## PdAu2SiSe4 in Ibam, temperature: 900, bands: hse06, carriers: holes, doping: 19
perturbation theory (r2SCAN) results
electronic permittivity, as AMSET was given it: 8.4

## AgTe4 in C2, temperature: 600, bands: hse06, carriers: electrons, doping: 19
perturbation theory (r2SCAN) results
electronic permittivity, as AMSET was given it: 26.1

## Pb5Bi4Sn2Te13 in P-1, temperature: 600, bands: hse06, carriers: electrons, doping: 19
perturbation theory (r2SCAN) results
electronic permittivity, as AMSET was given it: 26.2

## ordered Mg0.2Zn0.8Te in P3m1
perturbation theory (r2SCAN) results
electronic permittivity, as AMSET was given it: 7.1